Within PBEsol, Ru3Ni [P-6m2] is found to have a unit cell volume (Z = 1) of 50.95 Å³.
Within PET-MAD-S 1.6 (machine-learned potential), Sc2GeHfO7 [Cm] is found to have a volume of the conventional unit cell (Z = 2) of 296.8 Å³.
GeTeS4 [Pbca] was studied in r²SCAN+rVV10, where its unit cell volume equals 1177 Å³, its number of formula units Z equals 8 and its volume per atom equals 24.52 Å³.
Within PBEsol, Tl3AsS4 [Pnma] is found to have a volume of the conventional unit cell (Z = 4) of 850.9 Å³.
Ti3O [P6_3/mmc] was studied in r²SCAN, where its unit cell volume (8 atoms) equals 107.6 Å³.
Fe3Co4Ni3 [P3m1] was studied in r²SCAN, where its unit-cell volume (Z = 1) equals 110.5 Å³.
Within GFN1-xTB (tight binding), In2PAs [Cm] is found to have a cell volume V of 436.0 Å³, a number of atoms in the cell of 16 and a volume per atom of 27.25 Å³.
Within PBEsol, SnSi2 [I4/mmm] is found to have a unit-cell volume (6 atoms) of 112.5 Å³.
PdPb [Pnma] was studied in PET-OMat-S (machine-learned potential), where its unit-cell volume equals 175.0 Å³ and its number of atoms in the cell equals 8.
Within HSE06, Sc2Pt2BiSb [F-43m] is found to have a unit cell volume of 2098 Å³ and a number of atoms in the cell of 96.
KPbTlBr6 [P312] was studied in HSE06, where its volume of the unit cell equals 353.9 Å³ and its number of formula units Z equals 1.
YRh4Bi [F-43m] was studied in r²SCAN, where its volume of the unit cell equals 421.7 Å³ and its number of formula units Z equals 4.